1. MnTiO$_4$ in P2$_1$/c, No. 14, 600 K: r2SCAN+U median free path (heat carriers) 11 nm, median speed (heat carriers) 4.6 km/s, median lifetime (heat carriers) 2.0 ps
2. Sc4C3 in I-43d, at 600 K: r2SCAN median free path (heat carriers) 8.5 nm, median speed (heat carriers) 3.7 km/s, median lifetime (heat carriers) 1.9 ps
3. rubidium neodymium tetraphosphate in C2/c, No. 15, 300 K: r2SCAN median free path (heat carriers) 11 nm, median speed (heat carriers) 2.2 km/s, median lifetime (heat carriers) 4.6 ps
4. aluminum antimonide in P4$_2$/mnm, No. 136, 600 K: r2SCAN+rVV10 median free path (heat carriers) 41 nm, median speed (heat carriers) 2.1 km/s, median lifetime (heat carriers) 16 ps
5. sodium metasilicate in Cmc2$_1$, No. 36, 600 K: r2SCAN median free path (heat carriers) 8.2 nm, median speed (heat carriers) 3.5 km/s, median lifetime (heat carriers) 1.9 ps
6. ZnRh2Se4 in Fd-3m, at 600 K: r2SCAN median free path (heat carriers) 61 nm, median speed (heat carriers) 2.3 km/s, median lifetime (heat carriers) 22 ps
7. IrPTe in P2$_1$3, No. 198, 300 K: r2SCAN median free path (heat carriers) 170 nm, median speed (heat carriers) 2.6 km/s, median lifetime (heat carriers) 75 ps
8. brownmillerite-type dicalcium aluminate, 600 K: r2SCAN median free path (heat carriers) 9.3 nm, median speed (heat carriers) 4.5 km/s, median lifetime (heat carriers) 1.9 ps